Simulation summary

Formula, Symmetry, Method, Bulk modulus B [GPa]
C₁₀H₁₁BrO₃, "Cc, monoclinic", r²SCAN+rVV10, 13
LuY₇Mo₈F₄₈, "R-3, rhombohedral", r²SCAN+U, 6